{"formula": "SrWN3", "sg": "P1", "xc": "AFQMC on cohesion (against r2SCAN)", "ΔE_coh (AFQMC − DFT) [eV per atom]": 0.06}
{"formula": "ZnGaPS", "sg": "R3m", "xc": "AFQMC on cohesion (against r2SCAN+rVV10)", "ΔE_coh (AFQMC − DFT) [eV per atom]": -0.09}
{"formula": "Ag2BiIO6", "sg": "R3", "xc": "AFQMC on cohesion (against r2SCAN+rVV10)", "ΔE_coh (AFQMC − DFT) [eV per atom]": -0.19}
{"formula": "half-Heusler lithium zinc antimonide", "xc": "AFQMC on cohesion (against r2SCAN)", "ΔE_coh (AFQMC − DFT) [eV per atom]": 0.08}
{"formula": "HgPt3O6", "sg": "Cmmm", "xc": "AFQMC on cohesion (against r2SCAN)", "ΔE_coh (AFQMC − DFT) [eV per atom]": -0.05}
{"formula": "Ca4AsI5", "sg": "C2/m", "xc": "AFQMC on cohesion (against r2SCAN)", "ΔE_coh (AFQMC − DFT) [eV per atom]": -0.02}